First-principles data

monoclinic La$_2$ZnPtO$_6$ (space group C2/m) by GGA-PBEsol => formation energy per atom -2.3 eV/atom
orthorhombic Zr$_2$IrPt (space group Pmc2$_1$) by r2SCAN meta-GGA => resistivity × MFP, worst axis 19.5 ×10⁻¹⁶ Ω m²
InSb2Se (space group C2/m), electrons by r2SCAN + spin-orbit coupling (remark: The undoped crystal's own electrons and holes change the coefficient by 10 μV/K or more up to 10¹⁹ per cm³ at 300 K, up to 10²⁰ at 600 K and up to 10²⁰ at 900 K, and the second set's often at heavier doping and lower temperature too. Those values, of which some even have their sign reversed, hang on the overlap, and on giving electrons and holes the same relaxation time. r2SCAN can close a real gap. HSE06 gives these bands a gap of 0.17 eV) => thermoelectric power (TEP) at 900 K with doping of 1e+18 per cubic centimetre 15 uV/K, thermoelectric power (TEP) at 900 K with doping of 1e+20 per cubic centimetre -90 uV/K, thermoelectric power (TEP) at 900 K with doping of 1e+21 per cubic centimetre -96 uV/K
Fm-3m VN(100) on Cm AlGa3N4(010) [wurtzite (11-20)] by r2SCAN+rVV10 with HSE06 band edges (remark: this method failed a lab check: a barrier's change between two metals on one substrate) => n-type Schottky barrier height 1.37 eV, p-type Schottky barrier height 2.36 eV
glassy GeO$_2$/TeO$_2$-doped ZrO$_2$ (5 mol% GeO$_2$ and 5 mol% TeO$_2$) by r2SCAN+rVV10 (remark: a learned potential made the glass) => harmonic vibrational heat capacity per unit mass at 100 K 0.175 J/(g K), harmonic vibrational heat capacity per unit mass at 150 K 0.277 J/(g K), harmonic vibrational heat capacity per unit mass at 200 K 0.356 J/(g K), harmonic vibrational heat capacity per unit mass at 250 K 0.414 J/(g K), harmonic vibrational heat capacity per unit mass at 300 K 0.456 J/(g K), harmonic vibrational heat capacity per unit mass at 400 K 0.509 J/(g K)
cubic LiScNiGe (space group F-43m) by GGA-PBEsol (remark: doubtful) => static dielectric constant ε$_0$ 28
cubic Cu$_3$Co$_4$ZrO$_{12}$ (space group Im-3) by r2SCAN+U => calculated width of the forbidden gap in the insulating spin sub-band 1.51 eV
rhombohedral ZrTiN$_2$ (space group R-3m), dilute Nb impurity by r2SCAN meta-GGA => Nb solution enthalpy -1.47 eV, solution energy of Nb at the solubility limit 0.16 eV, relaxation volume of the Nb solute -2.6 Å³
Cu(100) [Fm-3m] grown on ScNbO$_4$(110) [P2/c], lattice match 2 by r2SCAN+rVV10 (remark: this method failed a lab check: work of separation) => work of separation 0.908 J m-2
glassy C$_{60}$H$_{23}$Si$_9$O$_8$ (2.259 g/cm3) by r2SCAN+rVV10 (remark: a learned potential made the glass; this method failed its lab check; its conductivities tend to be low) => k$_{AF}$ (T = 600 K) 1.52 W/(m K)
rhombohedral HgIn$_4$As$_4$S (space group R3m), at the lattice parameters of HgIn$_4$P$_4$S by GGA-PBEsol => lowest zone-center optical phonon frequency (negative if imaginary) 16.28 cm^-1
monoclinic K$_2$CeMnO$_4$ (space group P2/m) by r2SCAN+U shifted to the HSE06 gap => n(589 nm) at 32° from c 1.84, index of refraction for b-polarized light (589 nm) 1.98, n (λ = 589 nm, E at 15° to a) 2.07